{"compound": "Zr4NbC4", "system": "(001) film, approximately 9 Å thick, indexed in the ordered unit cell, with Si on the outermost C sites", "method": "DFT-PBEsol", "average nearest-neighbor distance [Å]": 2.307, "height difference Δz between the highest and lowest atoms [Å]": 8.530, "shortest interatomic distance between a substituted site and the remainder of the film [Å]": 2.489}
{"compound": "AlSnS2", "space_group": "R-3m", "method": "DFT (r2SCAN)", "principal component of the electric field gradient at the aluminum site [×10²¹ V/m²]": 0.24, "electric field gradient asymmetry η at the aluminum nucleus": 0.00, "Al quadrupolar coupling magnitude [MHz]": 0.834, "highest pure quadrupole resonance frequency of aluminum [MHz]": 0.250, "principal component of the electric field gradient at the tin site [×10²¹ V/m²]": 4.16, "electric field gradient asymmetry η at the tin nucleus": 0.00}
{"compound": "orthorhombic WIr2Al8", "space_group": "Immm", "method": "DFT (r2SCAN)", "d ln M/d ln V": 0.79, "bulk modulus (K) [GPa]": 163}
{"compound": "orthorhombic C2H8Cl2MnN4O2", "space_group": "Iba2", "method": "r2SCAN+rVV10", "shear modulus μ [GPa]": 9.5, "modulus of elasticity in tension [GPa]": 24.8, "Poisson's ratio (μ)": 0.31, "density [g/cc]": 2.04, "bulk modulus (K) [GPa]": 20.7, "universal anisotropic index": 1.9}
{"compound": "orthorhombic TaMnSi", "space_group": "Amm2", "method": "DFT (r2SCAN)", "shear modulus μ [GPa]": 112, "modulus of elasticity in tension [GPa]": 275, "Poisson's ratio (μ)": 0.23, "density [g/cc]": 10.4, "bulk modulus (K) [GPa]": 168, "universal anisotropic index": 1.1}
{"compound": "hexagonal W5B21", "space_group": "P63/m", "method": "revPBE", "remark": "in the model cell's axes, which needn't be the real crystal's", "second-order elastic constant C11 [GPa]": 598, "second-order elastic constant C12 [GPa]": 106, "second-order elastic constant C13 [GPa]": 140, "second-order elastic constant C33 [GPa]": 518, "second-order elastic constant C44 [GPa]": 252, "second-order elastic constant C66 [GPa]": 246}
{"compound": "tetragonal Hf3Fe2Ni", "space_group": "P4/mmm", "method": "DFT (r2SCAN)", "local magnetic moment on Fe [Bohr magnetons]": 1.33, "local magnetic moment on Ni [Bohr magnetons]": 0.27}
{"compound": "Cs2AgRhCl6", "space_group": "Fm-3m", "system": "(331) surface", "method": "DFT (r2SCAN)", "remark": "may be polar", "surface energy per unit area [J/m²]": 0.29}
{"compound": "tetragonal ZnBeSi2N4", "space_group": "I-4", "system": "electrons", "method": "r2SCAN + spin-orbit coupling", "maximum power factor per unit relaxation time (PF/τ) for Seebeck magnitudes ≥ 100 μV/K at room temperature [×10¹⁰ W/(m K² s)]": 3.0, "maximum power factor per unit relaxation time (PF/τ) for Seebeck magnitudes ≥ 100 μV/K at 600 K [×10¹⁰ W/(m K² s)]": 8.3, "maximum power factor per unit relaxation time (PF/τ) for Seebeck magnitudes ≥ 100 μV/K at 900 K [×10¹⁰ W/(m K² s)]": 24}
{"compound": "MgLa2SiO6", "space_group": "I4/m", "system": "Au substituting for Mg, 1 in 4", "method": "DFT (r2SCAN)", "unit cell dimension a [Å]": 5.383, "lattice constant c [Å]": 7.876, "mean distance between the dopant and its 6 nearest neighbours [Å]": 2.213, "ΔV/V (per-atom volumes) [%]": 3.536}
{"compound": "C16H14Cl2N2O2", "space_group": "P-1", "method": "r2SCAN+rVV10", "effective hole mass 3° away from the [01−1] direction [m₀]": 4.0, "effective hole mass 21° away from the [110] direction [m₀]": 21, "hole mass 23° off the bc-plane normal [m₀]": 48}
{"compound": "orthorhombic ordered Hg0.5Cd0.5Te", "space_group": "Pbam", "method": "DFT (r2SCAN)", "density [g/cc]": 6.72, "formation energy ΔE_cp relative to the most competing phases [meV per atom]": 23, "cohesive energy per atom [eV/atom]": 1.88}
{"compound": "monoclinic La3Y4Te8", "space_group": "C2/m", "method": "r2SCAN+rVV10", "DOS at E_F [per eV per atom]": 0.50}
{"compound": "rutile SnO2", "space_group": "P42/mnm", "system": "Sb on Sn's site next to a vacancy of O", "method": "hybrid DFT (HSE06)", "metastable (+3/+2) defect level above the top of the valence band [eV]": 1.66, "metastable (+3/+2) defect level below the bottom of the conduction band [eV]": 1.18, "metastable (+2/+1) defect level above the top of the valence band [eV]": 1.55, "metastable (+2/+1) defect level below the bottom of the conduction band [eV]": 1.29}
{"compound": "rhombohedral diantimony tritelluride", "space_group": "R-3m", "method": "HSE06+D3(BJ)", "remark": "doubtful", "density of states within about 0.2 eV of the Fermi energy [states/eV per atom]": 0.208}
{"compound": "tetragonal Ba2Pd4AgIn3", "space_group": "P-4m2", "method": "DFT (r2SCAN)", "Ba 5p PDOS per atom integrated over occupied states": 6.0, "centroid of the occupied Ba 5p PDOS (E_F = 0) [eV]": -13.68, "Pd 4d PDOS per atom integrated over occupied states": 9.5, "centroid of the occupied Pd 4d PDOS (E_F = 0) [eV]": -2.79, "Ag 4d PDOS per atom integrated over occupied states": 9.9, "centroid of the occupied Ag 4d PDOS (E_F = 0) [eV]": -4.60}
{"compound": "PdPuCl6", "space_group": "C2/m", "method": "r2SCAN+rVV10 shifted to the HSE06 gap", "calculated absorption onset relative to the band gap [eV]": 0.02, "direct-transition absorption onset at α = 10 × 10⁴ cm⁻¹ [eV]": 2.16, "η_max of an ideal 0.5 μm thick solar cell (direct transitions only) [%]": 22.4}
{"compound": "monoclinic NaPtF5", "space_group": "C2/c", "method": "r2SCAN shifted to the HSE06 gap", "refractive index in the long-wavelength limit": 1.64, "electronic part of the relative permittivity (ε_el)": 2.69, "index of refraction at 589 nm": 1.68, "long-wavelength birefringence": 0.073, "birefringence at 589 nm": 0.117, "direct-transition absorption onset at α = 1 × 10⁴ cm⁻¹ [eV]": 3.22}
{"compound": "hexagonal CsYbS2", "space_group": "P63/mmc", "system": "at T = 300 K", "method": "r2SCAN+rVV10", "lattice thermal conductivity (κ_l) along [100] [W m⁻¹ K⁻¹]": 6.5, "lattice thermal conductivity along [010] [W m⁻¹ K⁻¹]": 6.5, "lattice thermal conductivity along the c axis [W m⁻¹ K⁻¹]": 3.0}
{"compound": "triclinic C14H18N4O12Zn", "space_group": "P-1", "method": "r2SCAN+rVV10", "conduction-band effective mass [m₀]": 2.40}
{"compound": "rhombohedral Ca2MnNpO6", "space_group": "R-3", "method": "r2SCAN+U", "V/N [Å3/atom]": 13.3}
{"compound": "orthorhombic K2CuVS4", "space_group": "Fddd", "method": "r2SCAN+rVV10", "bulk modulus K [GPa]": 27}
{"compound": "orthorhombic ordered Sr0.5Ca0.5NiIn2", "space_group": "Amm2", "method": "DFT (r2SCAN)", "mean atoms-in-molecules (AIM) charge on Sr [e]": 1.31, "mean atoms-in-molecules (AIM) charge on Ca [e]": 1.37, "mean atoms-in-molecules (AIM) charge on Ni [e]": -0.77, "mean atoms-in-molecules (AIM) charge on In [e]": -0.29}
{"compound": "orthorhombic LaGa2Al", "space_group": "Cmcm", "method": "DFT (r2SCAN)", "width of the energy range where the principal components of Re ε differ in sign [eV]": 0.00, "mean interband ε″ (800–2500 nm)": 39}